DFT results

- LiAlCu$_6$ in P4/mmm: DFT-r2SCAN volume of the conventional unit cell (8 atoms) 94.89 Å³
- NaAg$_2$TaS$_4$ in I$\bar{4}$2m: r2SCAN+rVV10 volume of the conventional unit cell 386.4 Å³, number of atoms in the cell 16, volume per atom 24.15 Å³
- defect chalcopyrite cadmium selenogallate in I$\bar{4}$: DFT-r2SCAN volume of the conventional unit cell (14 atoms) 365.4 Å³
- Cs$_2$SeCl$_4$Br$_2$ in I4/mmm: MS2 volume of the conventional unit cell 587.6 Å³, number of formula units Z 2
- Ac$_2$GeTe in R$\bar{3}$m: r2SCAN+rVV10 volume of the conventional unit cell (hexagonal axes) 437.6 Å³, number of atoms in the cell 12
- MgHfRhIr in F-43m: DFT-r2SCAN volume of the conventional unit cell 254.7 Å³, number of formula units Z 4, volume per atom 15.92 Å³
- Cu$_3$VS$_3$Te in R3m: OFR2 volume of the conventional unit cell (hexagonal axes) 487.1 Å³, number of formula units Z 3
- HgMg$_2$S$_2$Se in R3m: HISS+SOC volume of the conventional unit cell (hexagonal axes, Z = 3) 441.3 Å³
- BaMoAsO$_6$ in P$\bar{3}$1c: PET-OMat-S (machine-learned potential) volume of the conventional unit cell 272.5 Å³, number of formula units Z 2, volume per atom 15.14 Å³
- Co$_4$MgGe in P$\bar{6}$m2: MACE-MPA-0 (machine-learned potential) volume of the conventional unit cell 72.82 Å³, number of atoms in the cell 6
- Nb$_7$C$_3$ in P6$_3$: DFT-r2SCAN volume of the conventional unit cell 293.0 Å³, number of formula units Z 2
- NiCu$_2$Zn in P4/mmm: DFT-PBEsol volume of the conventional unit cell (Z = 1) 45.75 Å³
- Hg$_2$Al$_3$InSe$_8$ in C2: PET-OMAD-S (machine-learned potential) volume of the conventional unit cell 724.9 Å³, number of atoms in the cell 28
- NbCu$_3$ in P4/mmm: rSCAN volume of the conventional unit cell 52.58 Å³, number of formula units Z 1, volume per atom 13.15 Å³
- Pt$_6$AuMn in Fm$\bar{3}$m: SCAN (remark: not the ground state) volume of the conventional unit cell (32 atoms) 478.1 Å³
- Li3Pd2Ag4Al3 in I4/mmm: DFT-r2SCAN volume of the conventional unit cell 356.2 Å³, number of formula units Z 2
- BaSrSe2O8 in P-3m1: r2SCAN+D3(BJ)-ATM volume of the conventional unit cell 221.4 Å³, number of formula units Z 1, volume per atom 18.45 Å³
- Lu$_4$ZrAg$_5$ in P4/mmm: PET-OMat-S (machine-learned potential) volume of the conventional unit cell 220.7 Å³, number of atoms in the cell 10
- Sr$_2$RuBO$_6$ in Fm$\bar{3}$m: SevenNet-0 (machine-learned potential) (remark: not the ground state) volume of the conventional unit cell 431.8 Å³, number of atoms in the cell 40, volume per atom 10.79 Å³
- rhenium(VI) oxide (ReO$_3$) in P4/mmm: r2SCAN+rVV10 volume of the conventional unit cell 53.19 Å³, number of formula units Z 1
- Be$_4$Zn$_2$Se$_5$Te in P3m1: PET-OMat-S (machine-learned potential) volume of the conventional unit cell (12 atoms) 244.1 Å³, volume per atom 20.34 Å³
- BGaAs2 in P-4m2: DFT-PBEsol volume of the conventional unit cell (4 atoms) 71.33 Å³, volume per atom 17.83 Å³
- ordered In$_{0.75}$Ga$_{0.25}$N in Cm: DFT-r2SCAN volume of the conventional unit cell 231.6 Å³, number of atoms in the cell 16
- K2NaTaTe4 in I-42m: r2SCAN+rVV10 volume of the conventional unit cell 566.6 Å³, number of formula units Z 2, volume per atom 35.41 Å³
- Cu$_2$IrAg in P4/mmm: PET-OMAD-S (machine-learned potential) volume of the conventional unit cell (Z = 1) 53.05 Å³
- Ba$_3$S$_4$I$_2$ in C2/c: r2SCAN+rVV10 volume of the conventional unit cell 1186 Å³, number of atoms in the cell 36
- ZnMoO4 in P2/c: DFT-HSE06 volume of the conventional unit cell (12 atoms) 132.0 Å³, volume per atom 11.00 Å³
- HfV$_4$Si$_3$ in I4/mcm: PET-OMAD-S (machine-learned potential) volume of the conventional unit cell (32 atoms) 441.4 Å³, volume per atom 13.79 Å³
- Cs$_4$CdTe$_3$ in P4$_2$/mnm: r2SCAN+rVV10 volume of the conventional unit cell 1523 Å³, number of formula units Z 4
- Y$_2$S$_2$Te in P$\bar{3}$m1: PET-OMat-S (machine-learned potential) volume of the conventional unit cell (5 atoms) 133.6 Å³
- Y$_3$ZnGa$_3$Ge$_2$ in P$\bar{6}$2m: DFT-r2SCAN volume of the conventional unit cell (9 atoms) 179.8 Å³
- CuAgAl2Te4 in I-4: optB88-vdW volume of the conventional unit cell (Z = 2) 486.5 Å³, volume per atom 30.40 Å³